DFT results

Cu₂ZnSiTe₂Se₂ (C2, no. 5) | GW (G0W0@r²SCAN) | quasiparticle weight at valence top: 0.72 | quasiparticle weight at conduction bottom: 0.77
CuGa₃P₂Se₂ (P4̄m2, no. 115) | GW (G0W0@r²SCAN) | quasiparticle weight at valence top: 0.72 | quasiparticle weight at conduction bottom: 0.78